DFT results

Formula, Space group, Case, Theory, Remark, Surface energy per unit area [J/m2]
Ca1 Pt2 Y1, "Amm2, no. 38", "(010)-oriented surface, film 9.6 angstroms in thickness", r2SCAN+SOC, doubtful: it includes the strain energy of another functional's geometry, 1.30
B4 V3, "Immm, no. 71", "(001)-oriented surface, outermost layer V, subsurface B", r2SCAN, -, 3.80
Mo1 N4 V3, "P63/mmc, no. 194", (10-12)-oriented surface, r2SCAN, -, 2.59
Cs2Rb2O, Pbam, (011) surface, r2SCAN+rVV10, perhaps lowered by a distortion, 0.09
Al3 Cu1 Er3 Ge2, "P-62m, no. 189", (21-31)-oriented surface, PBEsol, -, 1.42
Ca1 F2 N2, "C2/m, no. 12", "(10-2)-oriented surface, outermost layer NF, subsurface Ca", r2SCAN+rVV10, -, 0.27
Ag1 Cu1 Sr1, "P-6m2, no. 187", "(11-20)-oriented surface, film 11.2 angstroms in thickness", PBEsol, -, 0.86
Ir1 Zr2, "I4/mcm, no. 140", "(211)-oriented surface, outermost layer Ir, subsurface Zr", r2SCAN, -, 1.89
Al1 Ba2 La1 Te5, "Cmc21, no. 36", "(100)-oriented surface, outermost layer a half-occupied layer of Al1 Ba2 La1 Te5, subsurface Al1 Ba2 La1 Te5", r2SCAN+rVV10, -, 0.70
OsAl31, Pm-3m, (100) surface, r2SCAN, -, 1.10
TaNbNi, Fddd, "(100) surface, 7.5 Å film", SG4, doubtful: it includes the strain energy of another functional's geometry, 2.75
Os1 Si2, "Cmce, no. 64", (211)-oriented surface, r2SCAN, -, 2.10
Ca1 O6 Os2, "P-31m, no. 162", (10-11)-oriented surface, r2SCAN, -, 1.00
Al1 La1 Pt1, "Pnma, no. 62", "(101)-oriented surface, outermost layer La, subsurface Pt", r2SCAN, -, 0.96
Cu2 O3, "Fdd2, no. 43", (011)-oriented surface, r2SCAN, may be polar, 0.92
Co2 Mn1 Ta1, "Fm-3m, no. 225", (110)-oriented surface, r2SCAN, -, 2.81
EuCl2, Pnma, "(011) surface, ending in Cl over Cl and Eu", r2SCAN+rVV10, -, 0.45
Ir2 Ni1, "I4/mmm, no. 139", "(001)-oriented surface, film 10.8 angstroms in thickness", PBEsol, -, 3.43
Ga1 P1 S2 Se2, "C2, no. 5", (10-1)-oriented surface, r2SCAN+rVV10, -, 0.47
Co1 P1 Zr1, "Pnma, no. 62", "(013)-oriented surface, NSP calculation", r2SCAN, -, 2.13
F1 In1 O1, "Fddd, no. 70", (101)-oriented surface, r2SCAN, -, 0.91
CsIn5S8, C2/m, (001) surface, r2SCAN, -, 0.29
LiTi3S4, P-3m1, (10-10) surface, r2SCAN, -, 0.81
CeGaO3, Pnma, "(001) surface, 8.1 Å film", PBEsol+SOC, -, 1.04
Ir2ZnAl, Fm-3m, "(110) surface, 8.5 Å film", PBEsol, -, 2.37
Hf4CN3, P-3m1, "(11-20) surface, 7.9 Å film", HSE06, doubtful: it includes the strain energy of another functional's geometry, 2.94
As1 Hf2 Zr1, "Cmcm, no. 63", (010)-oriented surface, r2SCAN, -, 1.92
Pb1 Se2 Sr1, "P4/mmm, no. 123", "(110)-oriented surface, film 12.3 angstroms in thickness", PBEsol, doubtful, 0.22
Sc3AlO, Pm-3m, (110) surface, r2SCAN, -, 1.65
BaIn, Cmcm, "(001) surface, ending in BaIn over BaIn", r2SCAN, -, 0.52
InCu3O2, Cmce, "(110) surface, 6.9 Å film", HSEsol, doubtful: it includes the strain energy of another functional's geometry, 0.60
Mg1 N2 Nb1, "P63/mmc, no. 194", (10-10)-oriented surface, r2SCAN, -, 1.86